Computed values

## tetragonal K2TlFeO4 [I-4]
evGW0@r2SCAN results
remark: not the ground state
computed band gap: 1.70 eV

## SiSeS [P3221]
r2SCAN with the gap of HSE06, with independent particles results
film extinction coefficient at 193 nm: 1.15
real part of the film's complex refractive index at 193 nm: 2.24

## cubic Ra2GdNbO6 [Fm-3m]
r2SCAN results
cell volume per atom: 15.9 Å³/atom

## trigonal lead perrhenate [P31m]
r2SCAN results
highest phonon frequency ω_max: 1022 1/cm
frequency of the highest longitudinal optical (LO) mode at the Γ point: 1015 1/cm
phonon band centre: 369 1/cm
Debye temperature from the mean lattice vibrational frequency: 708 K
largest phonon DOS gap: 491 1/cm
zero-point vibrational energy: 68.6 meV/atom

## C15 TaCo2
MS2 results
spin magnetic moment of Co: 0.99 Bohr magnetons

## triclinic C13H15N2O5PS [P-1]
r2SCAN+rVV10 results
nearest-neighbour H–N distance: 1.02 angstrom
nearest-neighbour C–H distance: 1.08 angstrom
nearest-neighbour C–O distance: 1.23 angstrom
C–C nearest-neighbor distance: 1.36 angstrom
N–N nearest-neighbor distance: 1.38 angstrom
nearest-neighbour P–O distance: 1.59 angstrom

## triclinic CuC10N2H8Cl4 [P-1]
r2SCAN+rVV10 results
elastic constant C24: 1.4 GPa
elastic constant C25: -3.3 GPa
elastic constant C26: -0.6 GPa
elastic constant C34: 6.2 GPa
elastic constant C35: -3.1 GPa
elastic constant C36: -1.5 GPa

## monoclinic CoZn5 [Cm]
r2SCAN results
Zn–Zn nearest-neighbor distance: 2.57 angstrom
nearest-neighbour Co–Zn distance: 2.59 angstrom